First-principles data

GGA-PBE run on YO (R-3m) finished: cell volume (hexagonal axes, Z = 6) = 235.4 Å³
GGA-PBEsol run on orthorhombic titanium tantalum palladium silicide TiTaPd2Si2 (Amm2) finished: unit cell volume (12 atoms) = 178.6 Å³, volume per atom = 14.88 Å³
r²SCAN+U run on 4H-BaMnO3 (P63/mmc) finished: volume of the unit cell (Z = 4) = 254.8 Å³, volume per atom = 12.74 Å³
PBE+D3 run on monoclinic B6 Ba2 H4 O13 (P21) finished: volume of the conventional unit cell = 498.5 Å³, number of formula units Z = 2, volume per atom = 9.970 Å³
HSE run on AgAlSeS (Cc) finished: unit-cell volume = 368.5 Å³, number of atoms in the cell = 16
r²SCAN run on orthorhombic magnesium zinc oxide Mg5ZnO6 (Cmmm) finished: unit cell volume = 223.9 Å³, number of formula units Z = 2
HSE run on pyrite-type RhSe2 finished: unit cell volume (12 atoms) = 219.0 Å³, volume per atom = 18.25 Å³
r²SCAN run on orthorhombic Ag4 Cu1 Li1 Mg2 Sc8 (Imm2) finished: conventional cell volume (32 atoms) = 652.2 Å³
r²SCAN run on tetragonal intermetallic Nb2PtNi (I4/mmm) finished: cell volume (8 atoms) = 121.3 Å³
LDA run on tetragonal zinc aluminum telluride ZnAl2Te4 (P-42m) finished: unit cell volume (Z = 1) = 203.5 Å³
GGA-PBE run on monoclinic B5 O12 Sb3 (Cm) finished: unit cell volume (Z = 2) = 1534 Å³
r²SCAN run on cubic Ge32 O1 Se31 (Pm-3m) finished: cell volume V = 1400 Å³, number of atoms in the cell = 64